First-principles data

PBE run on ErTiCo11 (space group Imm2) finished: cell volume V (26 atoms) = 321.6 Å³
r2SCAN run on CdPb2SSe2 (space group I4mm, no. 107) finished: conventional cell volume (12 atoms) = 319.1 Å³, volume per atom = 26.60 Å³
r2SCAN run on Li2LuO4Tl (space group I-4m2, no. 119) finished: unit-cell volume = 188.0 Å³, number of atoms in the cell = 16, volume per atom = 11.75 Å³
PBEsol run on PtRh2V3 (space group P4/mmm, no. 123) finished: volume of the unit cell = 80.31 Å³, number of atoms in the cell = 6, volume per atom = 13.38 Å³
r2SCAN+rVV10 run on Ag3Se4Si (space group I-42m, no. 121) finished: cell volume (Z = 2) = 393.8 Å³
LDA run on Sc2IrCo (space group P4/mmm) finished: unit cell volume (Z = 1) = 60.07 Å³
PBEsol run on Zr2Nb3Te4 (space group Cm) finished: volume of the conventional unit cell (Z = 2) = 404.1 Å³
r2SCAN run on W2N3 (space group P6322) finished: unit cell volume = 215.6 Å³, number of atoms in the cell = 20